Simulation summary

Compound & Space group & Functional & Result \\
\hline
Co3Ni2Si10 & C2/m, No. 12 & DFT (PBE) & cell volume V 390.8 Å³; number of formula units Z 2; volume per atom 13.03 Å³ \\
Al4GaN4P & P1, No. 1 & DFT (PBEsol) & unit cell volume (Z = 1) 121.6 Å³ \\